We ran DFT-HSE06 on Sr3ZnAl4O10 in Pca21 and found that its computed min. direct gap is 5.48 eV and its computed band gap with SOC is 5.39 eV.
We ran DFT-HSE06 on CuInF6 (copper indium fluoride) in C2/m and found that its computed min. direct gap is 4.00 eV.
When K3Tl3MnO8 (potassium thallium manganese oxide) in R-3m is calculated with DFT-HSE06, the computed min. direct gap is 2.39 eV and the computed band gap with SOC is 2.26 eV.
We ran DFT-HSE06 on LiGaS2 (lithium gallium sulfide) in Pna21 and found that its computed min. direct gap is 4.30 eV. When LiGaS2 (Pna21) is measured, the band gap is 4.15 eV.